Computed values

Crystal & Symmetry & Theory & Result & experiment \\
\hline
tetragonal YbHfRh$_{2}$ & P4/mmm & r2SCAN & E_above_hull 0.0 meV per atom; atomization energy per atom 5.70 eV per atom; density of states at the Fermi level 1.29 per eV per atom; unrenormalised electronic heat capacity coefficient 12.16 mJ/(mol K²); mass per unit volume 12.66 g cm⁻³; formation enthalpy with spin-orbit coupling -0.908 eV per atom & - \\
tetragonal Hf$_{2}$CuBi$_{3}$ & P$\bar{4}$m2 & r2SCAN & E_above_hull 104 meV per atom; atomization energy per atom 3.99 eV per atom; density of states at the Fermi level 0.61 per eV per atom; unrenormalised electronic heat capacity coefficient 8.64 mJ/(mol K²); mass per unit volume 12.32 g cm⁻³; formation enthalpy with spin-orbit coupling -0.063 eV per atom & - \\
hexagonal BaTaSe$_{3}$ & P6$_{3}$/mmc & r²SCAN+rVV10 & E_above_hull 0.0 meV per atom; atomization energy per atom 5.27 eV per atom; density of states at the Fermi level 0.25 per eV per atom; unrenormalised electronic heat capacity coefficient 3.00 mJ/(mol K²); mass per unit volume 7.06 g cm⁻³; formation enthalpy with spin-orbit coupling -1.534 eV per atom & - \\
Hf2Zn2Al & P4/mbm & r2SCAN & E_above_hull 33 meV per atom; atomization energy per atom 4.19 eV per atom; density of states at the Fermi level 0.46 per eV per atom; unrenormalised electronic heat capacity coefficient 5.40 mJ/(mol K²); mass per unit volume 9.77 g cm⁻³; formation enthalpy with spin-orbit coupling -0.334 eV per atom & - \\
tetragonal Ti$_{2}$MnGa$_{2}$ & P4/mbm & r2SCAN & E_above_hull 39 meV per atom; atomization energy per atom 4.06 eV per atom; density of states at the Fermi level 0.80 per eV per atom; unrenormalised electronic heat capacity coefficient 9.40 mJ/(mol K²); mass per unit volume 6.09 g cm⁻³ & - \\
orthorhombic CrPd$_{4}$Au$_{3}$ & Pmma & r2SCAN & E_above_hull 27 meV per atom; atomization energy per atom 3.89 eV per atom; density of states at the Fermi level 0.71 per eV per atom; unrenormalised electronic heat capacity coefficient 13.36 mJ/(mol K²); mass per unit volume 13.97 g cm⁻³; formation enthalpy with spin-orbit coupling -0.131 eV per atom & - \\
cubic Ag$_{7}$Ge & Fm$\bar{3}$m & r2SCAN & E_above_hull 69 meV per atom; atomization energy per atom 2.93 eV per atom; density of states at the Fermi level 0.27 per eV per atom; unrenormalised electronic heat capacity coefficient 5.20 mJ/(mol K²); mass per unit volume 9.92 g cm⁻³ & - \\
tetragonal La$_{2}$Ir$_{4}$InSb$_{3}$ & P$\bar{4}$m2 & r2SCAN & E_above_hull 15 meV per atom; atomization energy per atom 5.36 eV per atom; density of states at the Fermi level 0.60 per eV per atom; unrenormalised electronic heat capacity coefficient 14.2 mJ/(mol K²); mass per unit volume 11.7 g cm⁻³; formation enthalpy with spin-orbit coupling -0.708 eV per atom & - \\
orthorhombic vanadium monoboride (VB) & Pnma & r2SCAN & E_above_hull 9 meV per atom; atomization energy per atom 6.34 eV per atom; density of states at the Fermi level 0.24 per eV per atom; unrenormalised electronic heat capacity coefficient 1.12 mJ/(mol K²); mass per unit volume 5.70 g cm⁻³ & VB (CrB type, Cmcm): density 5.44 g/cm³ (pycnometry) \\
Sc2ZrS3 & P63/mmc & r2SCAN & E_above_hull 90 meV per atom; atomization energy per atom 5.71 eV per atom; density of states at the Fermi level 0.38 per eV per atom; unrenormalised electronic heat capacity coefficient 5.34 mJ/(mol K²); mass per unit volume 4.33 g cm⁻³ & - \\
cubic TiV$_{2}$W & F$\bar{4}$3m & r2SCAN & E_above_hull 56 meV per atom; atomization energy per atom 5.49 eV per atom; density of states at the Fermi level 0.93 per eV per atom; unrenormalised electronic heat capacity coefficient 8.76 mJ/(mol K²); mass per unit volume 9.25 g cm⁻³; formation enthalpy with spin-orbit coupling 0.018 eV per atom & - \\
Pd14InAl & P4/mmm & r2SCAN & E_above_hull 18 meV per atom; atomization energy per atom 4.25 eV per atom; density of states at the Fermi level 1.02 per eV per atom; unrenormalised electronic heat capacity coefficient 38.4 mJ/(mol K²); mass per unit volume 11.24 g cm⁻³ & - \\
hexagonal VSn & P6/mmm & r2SCAN & E_above_hull 7 meV per atom; atomization energy per atom 4.09 eV per atom; density of states at the Fermi level 0.40 per eV per atom; unrenormalised electronic heat capacity coefficient 1.88 mJ/(mol K²); mass per unit volume 6.88 g cm⁻³; formation enthalpy with spin-orbit coupling -0.120 eV per atom & - \\
VMo2Si & P42/mmc & r2SCAN & E_above_hull 30 meV per atom; atomization energy per atom 5.58 eV per atom; density of states at the Fermi level 0.49 per eV per atom; unrenormalised electronic heat capacity coefficient 4.56 mJ/(mol K²); mass per unit volume 8.03 g cm⁻³ & - \\
TbFe2B2 & I4/mmm, no. 139 & r2SCAN & E_above_hull 51 meV per atom; density of states at the Fermi level 0.42 per eV per atom; unrenormalised electronic heat capacity coefficient 4.95 mJ/(mol K²); mass per unit volume 8.03 g cm⁻³; net magnetic moment excluding 4f moments 0.00 μB per formula unit & - \\
rhombohedral SrLa$_{2}$Co & R$\bar{3}$m & r2SCAN & E_above_hull 97 meV per atom; atomization energy per atom 3.54 eV per atom; density of states at the Fermi level 0.77 per eV per atom; unrenormalised electronic heat capacity coefficient 7.20 mJ/(mol K²); mass per unit volume 4.74 g cm⁻³ & - \\
orthorhombic Ti$_{2}$Rh$_{3}$Ir$_{3}$ & Pmmm & r2SCAN & E_above_hull 1 meV per atom; atomization energy per atom 6.61 eV per atom; density of states at the Fermi level 0.70 per eV per atom; unrenormalised electronic heat capacity coefficient 13.20 mJ/(mol K²); mass per unit volume 14.44 g cm⁻³; formation enthalpy with spin-orbit coupling -0.731 eV per atom & - \\
Ta2VPt & Ama2 & r2SCAN & E_above_hull 10 meV per atom; atomization energy per atom 7.03 eV per atom; density of states at the Fermi level 0.82 per eV per atom; unrenormalised electronic heat capacity coefficient 7.72 mJ/(mol K²); mass per unit volume 15.58 g cm⁻³; formation enthalpy with spin-orbit coupling -0.476 eV per atom & - \\
orthorhombic Ca$_{4}$AuGe$_{3}$ & Pmm2 & r2SCAN & E_above_hull 50 meV per atom; atomization energy per atom 3.66 eV per atom; density of states at the Fermi level 0.54 per eV per atom; unrenormalised electronic heat capacity coefficient 10.08 mJ/(mol K²); mass per unit volume 4.76 g cm⁻³; formation enthalpy with spin-orbit coupling -0.741 eV per atom & - \\
monoclinic VCoPd & C2/m & r2SCAN & E_above_hull 45 meV per atom; atomization energy per atom 4.66 eV per atom; density of states at the Fermi level 0.53 per eV per atom; unrenormalised electronic heat capacity coefficient 3.75 mJ/(mol K²); mass per unit volume 9.28 g cm⁻³ & - \\
orthorhombic Mg$_{2}$CuSi & Amm2 & r2SCAN & E_above_hull 143 meV per atom; atomization energy per atom 3.08 eV per atom; density of states at the Fermi level 0.29 per eV per atom; unrenormalised electronic heat capacity coefficient 2.76 mJ/(mol K²); mass per unit volume 3.46 g cm⁻³ & - \\
V3Se4 & C2/m & r2SCAN & E_above_hull 0.0 meV per atom; atomization energy per atom 4.49 eV per atom; density of states at the Fermi level 0.11 per eV per atom; unrenormalised electronic heat capacity coefficient 1.75 mJ/(mol K²); mass per unit volume 5.73 g cm⁻³ & - \\
LaMoB3 & P21/m & r2SCAN & E_above_hull 73 meV per atom; atomization energy per atom 6.08 eV per atom; density of states at the Fermi level 0.34 per eV per atom; unrenormalised electronic heat capacity coefficient 4.00 mJ/(mol K²); mass per unit volume 7.26 g cm⁻³ & - \\
monoclinic Ba$_{4}$Pt$_{2}$Ag$_{5}$ & P2/m & r2SCAN & E_above_hull 84 meV per atom; atomization energy per atom 3.48 eV per atom; density of states at the Fermi level 0.30 per eV per atom; unrenormalised electronic heat capacity coefficient 7.8 mJ/(mol K²); mass per unit volume 7.59 g cm⁻³; formation enthalpy with spin-orbit coupling -0.383 eV per atom & - \\
tetragonal Y$_{4}$AgZn$_{3}$ & P4/mmm & r2SCAN & E_above_hull 0.0 meV per atom; atomization energy per atom 3.34 eV per atom; density of states at the Fermi level 0.84 per eV per atom; unrenormalised electronic heat capacity coefficient 15.84 mJ/(mol K²); mass per unit volume 5.98 g cm⁻³ & - \\
hexagonal LaMg$_{2}$Cu$_{9}$ & P6$_{3}$/mmc & r2SCAN & E_above_hull 0.0 meV per atom; atomization energy per atom 3.68 eV per atom; density of states at the Fermi level 0.38 per eV per atom; unrenormalised electronic heat capacity coefficient 10.9 mJ/(mol K²); mass per unit volume 7.14 g cm⁻³ & - \\
hexagonal BaMg$_{3}$Rh$_{2}$ & P6/mmm & r2SCAN & E_above_hull 115 meV per atom; atomization energy per atom 3.28 eV per atom; density of states at the Fermi level 0.40 per eV per atom; unrenormalised electronic heat capacity coefficient 5.64 mJ/(mol K²); mass per unit volume 5.22 g cm⁻³ & - \\
CaAuGa5 & P4/mmm & r2SCAN & E_above_hull 142 meV per atom; atomization energy per atom 3.08 eV per atom; density of states at the Fermi level 0.36 per eV per atom; unrenormalised electronic heat capacity coefficient 5.88 mJ/(mol K²); mass per unit volume 7.15 g cm⁻³; formation enthalpy with spin-orbit coupling -0.273 eV per atom & - \\
rhombohedral indium(III) selenide (In2Se3) & R$\bar{3}$c & r²SCAN+rVV10 & E_above_hull 23 meV per atom; atomization energy per atom 3.33 eV per atom; density of states at the Fermi level 0.006 per eV per atom; unrenormalised electronic heat capacity coefficient 0.070 mJ/(mol K²); mass per unit volume 6.08 g cm⁻³ & In2Se3 (orthorhombic): density 5.67 g/cm³; In2Se3 (phase not stated): cohesive energy 3.05 eV per atom (heats of formation) \\
Nb2WMo2 & Cmcm & r2SCAN & E_above_hull 23 meV per atom; atomization energy per atom 6.51 eV per atom; density of states at the Fermi level 0.52 per eV per atom; unrenormalised electronic heat capacity coefficient 6.05 mJ/(mol K²); mass per unit volume 11.28 g cm⁻³; formation enthalpy with spin-orbit coupling -0.090 eV per atom & - \\
tetragonal Sc$_{2}$MgPd$_{4}$Al & P4/mmm & r2SCAN & E_above_hull 3 meV per atom; atomization energy per atom 4.62 eV per atom; density of states at the Fermi level 0.51 per eV per atom; unrenormalised electronic heat capacity coefficient 9.60 mJ/(mol K²); mass per unit volume 7.18 g cm⁻³ & - \\
monoclinic U$_{2}$Am$_{3}$O$_{10}$ & C2/m & r²SCAN+U & E_above_hull 8 meV per atom; density of states at the Fermi level 0.44 per eV per atom; unrenormalised electronic heat capacity coefficient 15.8 mJ/(mol K²); mass per unit volume 11.41 g cm⁻³; N(E$_{F}$) including spin-orbit coupling 0.50 per eV per atom & - \\